With DFT-PBEsol, we obtain for L12 TiPt3 [Pm-3m] a cell volume (Z = 1) of 59.24 Å³. With DFT (LDA), we obtain for Rb2ScGaBr6 [R-3] a cell volume (hexagonal axes, Z = 3) of 931.0 Å³ and a volume per atom of 31.03 Å³.